Formula; Symmetry; Theory; Result
BiIn2CrO6; #146; r2SCAN+SOC; "orbital moments (spins along c, Cr) -0.036 μB; orbital moments (spins along a, Cr) -0.034 μB"
Sr2FeIr2; #71; r2SCAN+SOC; orbital moments (spins along c, Fe) 0.084 μB